{"compound": "Sc2RhGa3", "space_group": "Fmmm", "method": "r²SCAN", "orbital-resolved DOS at E_F for Sc 3d (eV⁻¹ per Sc atom)": 0.62, "orbital-resolved DOS at E_F for Rh 4d (eV⁻¹ per Rh atom)": 0.43, "orbital-resolved DOS at E_F for Ga 4s (eV⁻¹ per Ga atom)": 0.011, "orbital-resolved DOS at E_F for Ga 4p (eV⁻¹ per Ga atom)": 0.28}
{"compound": "Ca2LaBiO6", "space_group": "P21/c", "method": "r²SCAN", "bulk modulus divided by modulus of rigidity": 2.09, "longitudinal wave speed c_L [km/s]": 5.70, "v_t [km/s]": 3.08, "mean acoustic wave velocity [km/s]": 3.44, "Debye temperature θ_D [K]": 417, "κ_ph,min [W/m·K]": 1.1}